DFT results

Compound  Space group  Case  Theory  Remark  Result
Co5Pd4Ni  P3m1  -  MACE-MPA-0 (machine-learned potential)  -  E_f 0.09 eV atom⁻¹
rock salt NaF  -  ε_biax = -0.8% in the (001) plane  PBEsol+D3(BJ)  -  harmonic average of the effective mass of holes over crystal directions 2.229 m0; E(ε) − E(0) 0.970 meV per atom; half-trace of the in-plane stress tensor (compression negative) -1.189 GPa
Na₃MnSc₂S₆  C2/m  -  HSE06  -  theoretical bandgap 0.67 eV
Bi₄Ir₂O₁₁  P-1  -  HSE06  -  theoretical bandgap 0.95 eV
BaAg₂GeSe₂S₂  C2  -  HSE06  -  theoretical smallest direct band-gap energy E_g,dir 1.34 eV; bandgap calculated with spin–orbit coupling (SOC) 1.29 eV
Ag2HfTiO2(AsO4)2  Pna21  -  r2SCAN+rVV10  -  E_f -1.97 eV atom⁻¹
Ag₂Au₄Zn₅  P2/m  -  r2SCAN  -  N(E_F) with SOC 0.25 per eV per atom
LaMg3Ir  P21/m  -  r2SCAN  -  N(E_F) with SOC 0.50 per eV per atom; cohesive energy with SOC 3.44 eV atom⁻¹
CuAu₃(100) (Pm-3m)/GeO₂(100) (P4₂/mnm)  -  -  r2SCAN+rVV10  this method failed a lab check: work of separation  work of separation (WoS) 0.86 J m-2
Na₂PtO₃  Fddd  absolute temperature 300 K  r2SCAN  -  single-grain lattice thermal conductivity κ_l (a axis, 100 nm grain) 5.4 W/m·K; b-axis κ_ph within one 100 nm crystallite 6.9 W/m·K; κ_L ∥ c (within one 100 nm grain) 6.1 W/m·K
Fr₂GdF₆  P-62m  -  r2SCAN  -  width of the hyperbolic region 0.00 eV; average interband ε₂ between 800 and 2500 nm 2.2
ordered GeSe₀.₅S₁.₅  Cm  (20-1) face, terminated by S over Se, from the bulk band edges  HSE06  -  surface electron affinity (EA) 4.18 eV